Calculated properties

Compound, Symmetry, Method, Result
NdCdCr2O8, I-4m2, r²SCAN+U shifted to the HSE06 gap, "ordinary-ray index of refraction at a wavelength of 589 nm 1.50; n (E ∥ c, λ = 589 nm) 2.74"
C₁₀H₁₆N₂O₈Pd, No. 1, r²SCAN+rVV10 shifted to the HSE06 gap, refractive index at 589 nm in a direction 47° from the a axis 1.63; refractive index at 589 nm in a direction 11° from the b axis 1.66; index of refraction at 589 nm for light polarized 35° from the c-axis 1.81
Hf1 Nb4 S8, No. 194, r²SCAN shifted to the HSE06 gap, "ordinary-ray index of refraction at a wavelength of 589 nm 4.53; n (E ∥ c, λ = 589 nm) 3.66"
Ag1 Br6 Li1 Sn2, No. 146, r²SCAN+rVV10 shifted to the HSE06 gap, "ordinary-ray index of refraction at a wavelength of 589 nm 2.33; n (E ∥ c, λ = 589 nm) 2.28"
N1 O3 Sr2 Ta1, No. 63, r²SCAN shifted to the HSE06 gap, "index of refraction along a at a wavelength of 589 nm 2.13; b-axis refractive index at 589 nm 2.28; n (E ∥ c, λ = 589 nm) 2.74"
Eu1 K1 Na1 Nb1 O5, No. 129, r²SCAN shifted to the HSE06 gap, "ordinary-ray index of refraction at a wavelength of 589 nm 1.87; n (E ∥ c, λ = 589 nm) 1.83"
Ba1 O3 Sn2, No. 29, r²SCAN+rVV10 shifted to the HSE06 gap, "index of refraction along a at a wavelength of 589 nm 3.16; b-axis refractive index at 589 nm 2.51; n (E ∥ c, λ = 589 nm) 3.49"
B2 Co1 F8, No. 15, r²SCAN+U+rVV10 shifted to the HSE06 gap, "index of refraction for 589 nm light polarized perpendicular to the bc-plane 1.39; b-axis refractive index at 589 nm 1.41; n (E ∥ c, λ = 589 nm) 1.41"
C₁₂H₁₃N₅O₅, No. 4, r²SCAN+rVV10 shifted to the HSE06 gap, b-axis refractive index at 589 nm 1.64; index of refraction at 589 nm for light polarized 23° from the c-axis 1.90; refractive index at 589 nm in a direction 51° from the a axis 2.00
Ba1 Co1 O5 Yb2, No. 62, r²SCAN+U shifted to the HSE06 gap, "index of refraction along a at a wavelength of 589 nm 2.16; b-axis refractive index at 589 nm 2.14; n (E ∥ c, λ = 589 nm) 2.03"
C11H11N9O3, P-1, r²SCAN+rVV10 shifted to the HSE06 gap, refractive index at 589 nm in a direction 40° from the a axis 1.51; refractive index at 589 nm in a direction 50° from the b axis 2.00; index of refraction at 589 nm for light polarized 45° from the c-axis 2.14
C₁₅H₁₃MnN₂O₄, No. 2, r²SCAN+rVV10 shifted to the HSE06 gap, "index of refraction at 589 nm for light polarized 39° from the c-axis 1.76; RI (λ = 589 nm, close to the ac-plane normal) 2.04; refractive index at 589 nm in a direction 47° from the a axis 2.12"
C₁₆H₁₈, No. 15, r²SCAN+rVV10 shifted to the HSE06 gap, "b-axis refractive index at 589 nm 1.71; index of refraction along a at a wavelength of 589 nm 1.81; n (E ∥ c, λ = 589 nm) 1.82"
SrNi2Fe(PO4)3, Imma, r²SCAN+U shifted to the HSE06 gap, "index of refraction along a at a wavelength of 589 nm 1.81; b-axis refractive index at 589 nm 1.79; n (E ∥ c, λ = 589 nm) 1.80"
Ca1 Ge1 Ir1 O5, No. 15, r²SCAN shifted to the HSE06 gap, "n (E ∥ c, λ = 589 nm) 2.72; index of refraction for 589 nm light polarized perpendicular to the bc-plane 2.02; b-axis refractive index at 589 nm 2.08"
As1 In3 O7, No. 20, r²SCAN shifted to the HSE06 gap, "index of refraction along a at a wavelength of 589 nm 2.05; b-axis refractive index at 589 nm 2.05; n (E ∥ c, λ = 589 nm) 2.07"